Calculated properties

Task: estimate the PET-OMAD-S (machine-learned potential) result for tetragonal K$_2$PbSnBr$_6$ (P4/mmm, no. 123).
Answer: cell volume V 389.2 Å³ and number of atoms in the cell 10

Task: estimate the vdW-DF-cx result for TlNa4Cl5 (Immm).
Answer: cell volume V (20 atoms) 504.3 Å³ and volume per atom 25.22 Å³

Task: estimate the PET-MAD-S 1.6 (machine-learned potential) result for TiAl2 (P2/m).
Answer: cell volume V (6 atoms) 96.49 Å³ and volume per atom 16.08 Å³

Q: What does r2SCAN meta-GGA give for orthorhombic BaCu(CO$_3$)F$_2$ (Pbcm, no. 57)?
A: The cell volume V (Z = 4) is 399.0 Å³.

Q: What does DFT (PBEsol) give for CuAu-ordered Ga$_2$AsP?
A: The cell volume V is 85.32 Å³ and the number of formula units Z is 1.

Q: What does r2SCAN meta-GGA give for Sc4SnS8 (C2/m)?
A: The cell volume V is 583.7 Å³, the number of atoms in the cell is 26 and the volume per atom is 22.45 Å³.

Task: estimate the r2SCAN meta-GGA result for hexagonal TlSb$_2$ (P6/mmm, no. 191).
Answer: cell volume V (3 atoms) 87.02 Å³

Q: What does r2SCAN meta-GGA give for tetragonal UNiGa$_5$ (P4/mmm, no. 123)?
A: The cell volume V is 120.9 Å³ and the number of formula units Z is 1.

Q: What does MACE-MPA-0 (machine-learned potential) give for tetragonal K$_2$TaNbO$_6$ (P4/mmm, no. 123)?
A: The cell volume V (10 atoms) is 132.2 Å³ and the volume per atom is 13.22 Å³.

Task: estimate the vdW-DF2 result for chalcopyrite LiInTe$_2$.
Answer: cell volume V (Z = 4) 579.4 Å³ and volume per atom 36.21 Å³

Task: estimate the Stillinger-Weber (force field) result for trigonal Cd$_3$HgTe$_4$ (P3m1, no. 156).
Answer: cell volume V 542.6 Å³ and number of formula units Z 2

Task: estimate the r2SCAN meta-GGA result for Sc2Au8Al (Immm).
Answer: cell volume V 396.0 Å³ and number of atoms in the cell 22

Task: estimate the PET-OMat-S (machine-learned potential) result for Cs2CdPbBr6 (Fm-3m).
Answer: cell volume V 1565 Å³ and number of formula units Z 4

Task: estimate the MACE-MPA-0 (machine-learned potential) result for trigonal Ga$_2$AsSb (P3m1, no. 156).
Answer: cell volume V 107.4 Å³ and number of formula units Z 1

Q: What does SevenNet-l3i5 (machine-learned potential) give for Y2Te3 (Fddd)?
A: The cell volume V (Z = 16) is 2853 Å³ and the volume per atom is 35.67 Å³.

Q: What does GFN1-xTB (tight binding) give for GaP?
A: The cell volume V is 180.3 Å³ and the number of atoms in the cell is 8.

Task: estimate the r2SCAN+D4 result for monoclinic PtTeCl (C2/m, no. 12).
Answer: cell volume V 337.3 Å³, number of formula units Z 4 and volume per atom 28.11 Å³

Task: estimate the r2SCAN meta-GGA result for orthorhombic FeSi$_2$ (Cmcm, no. 63).
Answer: cell volume V (Z = 4) 152.3 Å³

Q: What does PET-MAD-S 1.6 (machine-learned potential) give for trigonal CdHgZnSe$_3$ (P3m1, no. 156)?
A: The cell volume V is 162.1 Å³ and the number of atoms in the cell is 6.

Q: What does PET-OMat-S (machine-learned potential) give for cubic CoTiF$_6$ (Fm$\bar{3}$m, no. 225) (remark: not the ground state)?
A: The cell volume V (Z = 4) is 484.1 Å³.

Task: estimate the r2SCAN+rVV10 result for KLi2BN2 (I4/mmm).
Answer: cell volume V (12 atoms) 138.2 Å³

Q: What does DFT (PBEsol) give for trigonal InGa$_5$As$_6$ (P3m1, no. 156)?
A: The cell volume V is 283.0 Å³ and the number of atoms in the cell is 12.

Task: estimate the DFT-LDA result for orthorhombic Ni$_3$C (Pnma, no. 62) (remark: doubtful).
Answer: cell volume V (16 atoms) 139.4 Å³

Task: estimate the r2SCAN meta-GGA result for orthorhombic Li$_2$Ag$_2$TiSe$_4$ (C222, no. 21).
Answer: cell volume V (Z = 2) 482.2 Å³ and volume per atom 26.79 Å³

Task: estimate the DFT (PBE) result for PbSc2B2O7 (R32).
Answer: cell volume V (hexagonal axes, 36 atoms) 614.4 Å³

Task: estimate the optB88-vdW result for monoclinic Y$_6$P$_3$Te$_2$S (C2/m, no. 12).
Answer: cell volume V 592.8 Å³, number of atoms in the cell 24 and volume per atom 24.70 Å³

Q: What does CHGNet 0.3.0 (machine-learned potential) give for Ge?
A: The cell volume V is 190.9 Å³ and the number of atoms in the cell is 8.

Q: What does r2SCAN meta-GGA give for zinc-blende ScP?
A: The cell volume V (8 atoms) is 207.7 Å³ and the volume per atom is 25.96 Å³.

Q: What does r2SCAN-L give for HfTaNb (I4mm)?
A: The cell volume V (Z = 2) is 117.2 Å³ and the volume per atom is 19.53 Å³.

Q: What does r2SCAN+rVV10 give for tetragonal KTl$_2$In$_3$Te$_2$Se$_4$ (I4/mcm, no. 140)?
A: The cell volume V (48 atoms) is 1426 Å³.

Task: estimate the LAK result for B2 MoW (Pm-3m).
Answer: cell volume V 32.81 Å³, number of atoms in the cell 2 and volume per atom 16.40 Å³

Q: What does PET-MAD-S 1.6 (machine-learned potential) give for monoclinic Ba$_2$PbGeF$_{12}$ (C2/m, no. 12)?
A: The cell volume V (Z = 2) is 475.7 Å³ and the volume per atom is 14.87 Å³.